We ran r2SCAN+rVV10 on Fm-3m ScSb(100) on P63/mmc MnAs(10-10) and found that its work of interfacial separation is 0.86 J/m^2, its closest atomic contact across the interface is 2.58 Å and its V_CPD is -0.61 eV.
When Pna2_1 MgSiN2(010)/Pbcn Rh2O3(100) is calculated with r2SCAN+rVV10, the work of interfacial separation is 3.64 J/m^2, the closest atomic contact across the interface is 1.77 Å and the interface dipole potential is -0.19 eV.
We ran r2SCAN+rVV10 on F-43m InP(100)/Pbam PbZrO3(001) and found that its work of interfacial separation is 1.17 J/m^2, its closest atomic contact across the interface is 2.11 Å and its interface dipole potential is 0.409 eV.
We ran r2SCAN+rVV10 on CuPd(110) on fluorite-structured PbF2(111) (remark: this method failed a lab check: a work of adhesion's change between two substrates) and found that its work of separation (WoS) is 0.81 J/m^2, its work of adhesion Wad (at most 2γ_metal) is 0.81 J/m^2 and its θc is 126 deg.